Computed values

With r2SCAN, we obtain for KZn(HPO₄)(H₂PO₄)·H₂O (P1̄) an electronic contribution to the dielectric constant of 2.34, a lattice contribution to the permittivity ε_latt of 3.64, an optical refractive index of 1.53, a birefringence of 0.025, a sub-gap reflectivity R of 0.044 and an electronic polarisability of 14.9 Å³ per formula unit.
Calculations on wulfenite (lead molybdate) with r2SCAN yield a formation energy from the elements of -1.97 eV per atom. In the lab, PbMoO4 (I41/a) shows a formation enthalpy of -1051.9 kJ/mol (wulfenite, 298.15 K).